DFT results

At the r²SCAN level, Sc₈Ni₃ [C2/m] shows a J_s of 0.029 T and a spin polarization at E_F of 21 %. According to r²SCAN, K₂ZrNb₆Cl₁₈ [R3̄] has a J_s of 0.037 T. According to r²SCAN+U, FeF4 [P21/c] has a J_s of 0.00 T and an energy by which FM order is favored over the best competing order of -15 meV per magnetic atom. According to r²SCAN+rVV10, NaAg₂IrCl₈ [P2/m] has a J_s of 0.083 T and a spin polarization at E_F of -71 %. At the r²SCAN level, Cu₃FeSe₄ [Pmn2₁] shows a J_s of 0.22 T and a spin polarization at E_F of 75 %. According to r²SCAN+U, CuNiAuO₄ [Imma] has a J_s of 0.29 T and a spin polarization at E_F of 60 %. At the r²SCAN+U level, Lu2Fe2O7 [Fd-3m] shows a J_s of 0.77 T and a spin polarization at E_F of 100 %. At the r²SCAN+U level, Mg₂MnSnO₆ [R3] shows a J_s of 0.34 T. According to r²SCAN, Gd(HSO₄)₃ [P6₃] has a J_s of 0.38 T. At the r²SCAN level, SrCoNiAs2 [I-4m2] shows a J_s of 0.23 T and a spin polarization at E_F of 12 %. At the r²SCAN+U+rVV10 level, K₂MnCl₅ [I4mm] shows a J_s of 0.21 T. According to r²SCAN+U+rVV10, TlCuMn₂Cl₈ [P3̄] has a J_s of 0.33 T. According to r²SCAN, TiFe4Ga [F-43m] has a J_s of 1.10 T and a spin polarization at E_F of 33 %. According to r²SCAN, Ba₈Zn₂Ga [C2/m] has a J_s of 0.006 T and a spin polarization at E_F of -26 %. According to r²SCAN, Ti₂PdPt₃ [Cmmm] has a J_s of 0.16 T and a spin polarization at E_F of 50 %. At the r²SCAN level, HfTi3Mn2 [P4/mmm] shows a J_s of 0.30 T and a spin polarization at E_F of -37 %. At the r²SCAN level, Co3Ir2Pt2 [C2/m] shows a J_s of 0.92 T and a spin polarization at E_F of -29 %. According to r²SCAN+rVV10, NaUCl6 [C2/m] has a J_s of 0.051 T. According to r²SCAN, Mn2Pd5Zn [Pbam] has a J_s of 0.90 T and a spin polarization at E_F of -8 %. At the r²SCAN+U level, CaMnSbO₆ [P3̄1c] shows a J_s of 0.21 T and a spin polarization at E_F of 100 %. At the r²SCAN+rVV10 level, ZnCr2Te4 [Fd-3m] shows a J_s of 0.38 T and a spin polarization at E_F of 63 %. At the r²SCAN level, Ca2RuO4 [I4/mmm] shows a J_s of 0.26 T and a spin polarization at E_F of -100 %. At the r²SCAN level, Ti₂MnCo₅B₂ [P4/mbm] shows a J_s of 0.60 T and a spin polarization at E_F of 56 %. At the r²SCAN level, K₂PuO₂F₄ [C2/m] shows a J_s of 0.16 T. According to r²SCAN, Sc2PtGe2 [C2/m] has a J_s of 0.031 T and a spin polarization at E_F of 21 %. At the r²SCAN+rVV10 level, KMnZrSe₃ [Cmcm] shows a J_s of 0.31 T and a spin polarization at E_F of -100 %. At the r²SCAN level, EuAlH5 [P212121] shows a J_s of 1.17 T. According to r²SCAN, Y₆AgIn₃ [P2₁/m] has a J_s of 0.063 T and a spin polarization at E_F of 13 %. According to r²SCAN, Hf3Mn2Co7 [R-3m] has a J_s of 1.03 T and a spin polarization at E_F of -48 %. At the r²SCAN level, RbKAgF₄ [Cmcm] shows a J_s of 0.089 T and a spin polarization at E_F of -58 %. According to r²SCAN+rVV10, K₄MnNp₃S₈ [R3̄m] has a J_s of 0.17 T and a spin polarization at E_F of 100 %. According to r²SCAN, La₃Mg₅Ag₂ [P4/mbm] has a J_s of 0.041 T and a spin polarization at E_F of 2 %.